Sr2Pt4AuSn3 (space group P-4m2, tetragonal); DFT-r2SCAN; volume-normalized absorption cross section of a small nanosphere in water (400–700 nm): 27 μm²/μm³; volume-normalized absorption cross section of a small nanosphere in water (700–1350 nm): 6.1 μm²/μm³
LiGaSe2 (space group Pna21); strained cells' levels (r²SCAN, without spin-orbit coupling); DP constant for holes: 1.9 eV
Ge2SiS4 (space group P21/c, monoclinic), Al-for-Si substitution, defect formation energy minimized over growth conditions; r²SCAN+rVV10 with HSE06 band edges; defect formation energy ΔH_D,q (q = +1, E_F = E_V): 0.92 eV; defect formation energy ΔH_D,q (q = 0, E_F = E_V): 1.04 eV; defect formation energy ΔH_D,q (q = -1, E_F = E_V): 1.72 eV
AgVP2O7 (space group P21/c, monoclinic); DFT-HSE06; ion-clamped dielectric constant: 3.15; refraction index: 1.78; linear birefringence: 0.025; reflectance R (hν < E_g): 0.078; α_e: 13.2 Å³ per formula unit
VPd6Cu (space group P4/mmm, tetragonal); DFT-r2SCAN; average Bader charge of V: 1.32 e; average Bader charge of Pd: -0.26 e; average Bader charge of Cu: 0.27 e
La2CuSi3 (space group Fmmm, orthorhombic); DFT-r2SCAN; average volume per atom: 21.4 Å^3/atom
Li2AgRhCl6 (space group R3, rhombohedral); DFT-r2SCAN; energy above hull (E_hull): 23 meV atom⁻¹; cohesive energy: 3.21 eV/atom; calculated density: 3.61 g/cm³
amorphous LaZrAlHfON (18.6 at.% La, 9.5 at.% Zr, 5.7 at.% Al, 4.2 at.% Hf, 58.3 at.% O and 3.7 at.% N); r²SCAN with HSE06's shift (remark: a learned potential made the glass); computed Tauc gap energy E_T: 4.525 eV; n (λ = 633 nm): 2.074
C14H24N2O16S2 (space group P-1, triclinic); r²SCAN+rVV10; m*_DOS (electrons): 15 m_0; conduction-band effective DOS at room temperature: 1.5e+21 per cm³; CB1–CB2 separation: 0.11 eV; hole mass: 18 m_0; hole DOS mass m_dh: 9.7 m_0; effective valence band density of states (300 K): 7.6e+20 per cm³
C15H12FN3O (space group P21, monoclinic); r²SCAN+rVV10; electron mass parallel to the b-axis: 2.5 m_0; electron effective mass along [100]: 7.0 m_0
Sr2AuZn3Ge4 (space group P-4m2, tetragonal); DFT-r2SCAN; zz component of the Sr electric-field-gradient tensor in its principal axis system: 0.98 ×10²¹ V/m²; η_Q(Sr): 0.78; Sr quadrupolar coupling constant C_Q (absolute value): 7.21 MHz; highest Sr NQR frequency: 1.14 MHz
La3Al4Ge6 (space group P-3m1); DFT-r2SCAN; average interband ε₂ between 800 and 2500 nm: 25